Computed values

Sc2MoO6 (space group P42/mnm, No. 136) by perturbation theory (r²SCAN+U) => electronic dielectric constant supplied to AMSET 5.6